- CrNbSe$_{4}$ (P2/m): r²SCAN+rVV10 ΔE$_{hull}$ 34 meV atom⁻¹, atomisation energy per atom 4.39 eV atom⁻¹, DOS at the Fermi level 0.14 per eV per atom, γ$_{bare}$ 1.92 mJ/(mol K²), D$_{calc}$ 5.71 g/cm³
- AlCu$_{2}$Zn$_{8}$ (C2/m): DFT-r2SCAN ΔE$_{hull}$ 79 meV atom⁻¹, atomisation energy per atom 2.11 eV atom⁻¹, DOS at the Fermi level 0.26 per eV per atom, γ$_{bare}$ 6.7 mJ/(mol K²), D$_{calc}$ 7.44 g/cm³
- Bi$_{2}$CaGa (P4/nmm): r²SCAN+rVV10 ΔE$_{hull}$ 106 meV atom⁻¹, atomisation energy per atom 2.98 eV atom⁻¹, DOS at the Fermi level 0.34 per eV per atom, γ$_{bare}$ 3.20 mJ/(mol K²), D$_{calc}$ 7.89 g/cm³, DFT+SOC formation energy -0.368 eV atom⁻¹
- Al$_{3}$Mn$_{2}$ (P4$_{1}$32): DFT-r2SCAN vibrational contribution to the entropy at 50 K 4.5 J/(mol K), vibrational contribution to the entropy at 100 K 27.0 J/(mol K), vibrational contribution to the entropy at 200 K 80.5 J/(mol K), vibrational contribution to the entropy at 298 K 122.5 J/(mol K), vibrational contribution to the entropy at 600 K 204.5 J/(mol K), vibrational contribution to the entropy at 1000 K 267.0 J/(mol K)
- O$_{9}$V$_{4}$ (Pnma): DFT-r2SCAN ΔE$_{hull}$ 7 meV atom⁻¹, atomisation energy per atom 5.96 eV atom⁻¹, DOS at the Fermi level 0.11 per eV per atom, γ$_{bare}$ 3.4 mJ/(mol K²), D$_{calc}$ 3.85 g/cm³ [experimental value: density 3.77 g/cm³ (orthorhombic, X-ray density)]
- AgMg$_{2}$Y$_{2}$ (I4/mmm): DFT-r2SCAN ΔE$_{hull}$ 48 meV atom⁻¹, atomisation energy per atom 3.07 eV atom⁻¹, DOS at the Fermi level 0.55 per eV per atom, γ$_{bare}$ 6.50 mJ/(mol K²), D$_{calc}$ 4.38 g/cm³
- Mg$_{4}$Sc (R-3m): DFT-r2SCAN ΔE$_{hull}$ 58 meV atom⁻¹, atomisation energy per atom 2.14 eV atom⁻¹, DOS at the Fermi level 0.66 per eV per atom, γ$_{bare}$ 7.75 mJ/(mol K²), D$_{calc}$ 2.03 g/cm³
- Ga$_{4}$IrZr (Cmcm): DFT-r2SCAN ΔE$_{hull}$ 107 meV atom⁻¹, atomisation energy per atom 4.52 eV atom⁻¹, DOS at the Fermi level 0.32 per eV per atom, γ$_{bare}$ 4.50 mJ/(mol K²), D$_{calc}$ 9.22 g/cm³, DFT+SOC formation energy -0.483 eV atom⁻¹
- AsOSrZn (P-3m1): DFT-r2SCAN Cv (T = 50 K) 23.6 J/(mol K), Cv (T = 100 K) 54.8 J/(mol K), Cv (T = 200 K) 82.0 J/(mol K), Cv (T = 298 K) 90.8 J/(mol K), Cv (T = 600 K) 97.2 J/(mol K), Cv (T = 1000 K) 98.8 J/(mol K)
- CaScPt2Ga2 (P-3m1): DFT-r2SCAN ΔE$_{hull}$ 19 meV atom⁻¹, atomisation energy per atom 4.91 eV atom⁻¹, DOS at the Fermi level 0.56 per eV per atom, γ$_{bare}$ 7.92 mJ/(mol K²), D$_{calc}$ 8.80 g/cm³, DFT+SOC formation energy -1.041 eV atom⁻¹
- Ru2GeSi (Fm-3m): PBEsol+DMFT electronic specific-heat coefficient γ 1.384 mJ/(mol K²)
- Sr3ZnNiO6 (R-3c): r²SCAN+U vibrational contribution to the entropy at 50 K 13 J/(mol K), vibrational contribution to the entropy at 100 K 58 J/(mol K), vibrational contribution to the entropy at 200 K 157 J/(mol K), vibrational contribution to the entropy at 298 K 240 J/(mol K), vibrational contribution to the entropy at 600 K 410 J/(mol K), vibrational contribution to the entropy at 1000 K 547 J/(mol K)